Calculated properties

At the GGA-PBEsol level, the neutral point defect S<sub>Cu</sub> in FrCu<sub>3</sub>S<sub>2</sub> (No. 164) (36-atom supercell) (remark: doubtful) shows a net spin magnetization integrated over the cell of 0.452 Bohr magnetons and a largest local spin magnetic moment μ<sub>spin</sub> of 0.069 Bohr magnetons.
At the r2SCAN meta-GGA level, Mn<sub>4</sub>P<sub>6</sub>ON<sub>12</sub> (No. 217) shows a mean Mn spin magnetic moment including the spin polarization it induces of 5 Bohr magnetons.
At the HSE06 hybrid DFT level, Na<sub>7</sub>NbO<sub>6</sub> (No. 198) shows a calculated E<sub>g</sub>^dir of 3.46 eV and a calculated SOC-corrected band gap of 3.46 eV.
According to r2SCAN meta-GGA, a (010) slab of InAl<sub>4</sub>N<sub>5</sub> (No. 36) has a surface ionization potential (IP) of 5.50 eV.
At the HSE06 hybrid DFT level, WMo<sub>2</sub>Te<sub>6</sub> (No. 11) shows a calculated band gap E<sub>g</sub> of 0.00 eV.
At the HSE06+BSE level, BaRhO<sub>6</sub>I (No. 149) shows an optical gap (lowest bright exciton) of 2.407 eV.
According to PBEsol+DMFT, CaRuPb<sub>2</sub>O<sub>6</sub> (No. 148) (uniaxially strained by +4.5% along [1-100]) has a largest screened d-shell local moment in the paramagnetic phase of 1.285 Bohr magnetons and a maximum equal-time d-shell moment of 2.046 Bohr magnetons.
At the GGA-PBEsol level, a (110) slab of Zr<sub>3</sub>Ti<sub>2</sub>Ag (No. 123) (film 8.7 angstroms in thickness) shows an E<sub>surf</sub> of 1.72 J/m².
According to r2SCAN+rVV10, IrGeAs (No. 31) has a compression modulus of 173 GPa.
According to r2SCAN with HSE06 band edges, the point defect Ge<sub>Sb</sub> in orthorhombic zinc monoantimonide (No. 61) (under the most favorable growth conditions for the defect) has a formation energy for E<sub>F</sub> in the middle of the band gap of 0.18 eV.
According to HSE06 hybrid DFT, LaPtO<sub>4</sub> (No. 2) (remark: doubtful: the run may have ended in a false, metastable or unconverged electronic or spin state) has a calculated band gap E<sub>g</sub> of 0.00 eV.
According to r2SCAN meta-GGA, Ti<sub>5</sub>Al<sub>3</sub> (No. 65) (remark: metallic, and in good metals electrons carry most of the heat) has a bulk-to-shear modulus ratio of 1.66, a longitudinal speed of sound of 6.92 km s⁻¹, a transverse speed of sound of 4.00 km s⁻¹, a Debye sound velocity v<sub>D</sub> of 4.44 km s⁻¹, a Debye characteristic temperature of 520 K and a minimum lattice thermal conductivity κ<sub>min</sub> of 1.3 W/(m·K).
According to r2SCAN with HSE06 band edges, the point defect Va<sub>O</sub> in SbO<sub>2</sub>F (No. 9) (Wyckoff 4a, (x, y, z) = (0.07, 0.08, 0.75), μ<sub>i</sub> fixed by the compound's decomposition products) (remark: further charges may be stable) has a formation energy for E<sub>F</sub> in the middle of the band gap of 1.49 eV.
At the r2SCAN meta-GGA level, Sc<sub>8</sub>Zn<sub>2</sub>In (No. 12) shows a DOS at E<sub>F</sub> of 0.80 per eV per atom.
At the r2SCAN shifted to the HSE06 gap level, tetragonal silver tantalate shows a long-wavelength refractive index of 2.30, a high-frequency relative permittivity of 5.27, a refractive index at 589 nm of 2.39, a double refraction at long wavelengths of 0.009, a refractive-index anisotropy at 589 nm of 0.004 and an Abbe's number of 17.
At the r2SCAN+U level, Bi<sub>7</sub>Fe<sub>3</sub>Ti<sub>3</sub>O<sub>21</sub> (No. 8) shows a Bi 6s orbital occupancy per atom of 1.7, an occupied Bi 6s band centre relative to the VBM of -8.73 eV, a Bi 6p orbital occupancy per atom of 1.3, an occupied Bi 6p band centre relative to the VBM of -3.82 eV, a Fe 3d orbital occupancy per atom of 5.7 and an occupied Fe 3d band centre relative to the VBM of -5.64 eV.
According to r2SCAN shifted to the HSE06 gap with spin–orbit coupling, W<sub>2</sub>MoTe<sub>4</sub>Se<sub>2</sub> (No. 156) has a calculated onset–gap separation (E<sub>onset</sub> − E<sub>gap</sub>) of 0.73 eV, an absorption threshold for vertical transitions at α = 10 μm⁻¹ of 1.70 eV, a coefficient of direct absorption for 589 nm light of 27 per μm and a photovoltaic efficiency limit of a 0.5 μm film from direct optical transitions of 8.0 %.
At the r2SCAN+rVV10 level, C<sub>10</sub>H<sub>10</sub>F<sub>2</sub>O<sub>4</sub>S<sub>2</sub> (No. 2) shows an energy above the hull (EAH) of 285 meV/atom, a crystal binding energy relative to isolated atoms of 4.71 eV/atom and a ρ<sub>calc</sub> of 1.79 g/cm³.
According to r2SCAN meta-GGA, ZrNiAl (No. 62) has an average volume per atom of 15.9 Å³/atom.
At the r2SCAN+rVV10 level, Pb<sub>2</sub>P<sub>2</sub>Se<sub>6</sub> (lead selenohypodiphosphate) (No. 14) shows a density of states effective mass for electrons of 1.0 m_0, an effective density of states in the conduction band at 300 K of 2.6e+19 cm^-3, an energy distance from the lowest conduction band to the next of 0.18 eV, an effective mass of holes of 1.6 m_0, a valence band DOS mass of 4.0 m_0 and a 300 K effective density of valence-band states N<sub>V</sub> of 2e+20 cm^-3.
At the r2SCAN with spin–orbit coupling level, holes in Ba<sub>6</sub>Ge<sub>2</sub>NF (No. 14) (remark: The undoped crystal's own electrons and holes change the coefficient by 10 μV/K or more up to 10¹⁸ per cm³ at 600 K and up to 10¹⁹ at 900 K, and the second set's often at heavier doping and lower temperature too. Those values hang on the gap, and on giving electrons and holes the same relaxation time. r2SCAN usually makes a gap too narrow. HSE06 gives these bands a gap of 0.78 eV) shows a peak τ-scaled power factor σS²/τ at 300 K of 18 ×10¹⁰ W/(m K² s), a peak τ-scaled power factor σS²/τ at 600 K of 40 ×10¹⁰ W/(m K² s) and a peak τ-scaled power factor σS²/τ at 900 K of 52 ×10¹⁰ W/(m K² s).
According to PBE0, YCuOSe (No. 129) has an average volume per atom of 16.5 Å³/atom.
At the r2SCAN+rVV10 level, a-Sb<sub>0.14</sub>Te<sub>0.13</sub>Se<sub>0.64</sub>S<sub>0.09</sub> shows a volumetric mass density of 4.640 g/cm³, a Young's modulus of 14.613 GPa and a mean bond length of 2.516 Å.
According to r2SCAN with spin–orbit coupling, Eu<sub>2</sub>H<sub>3</sub>I (No. 164) has an orbital contribution to the Eu magnetic moment with spins oriented along the a axis of -0.055 Bohr magnetons.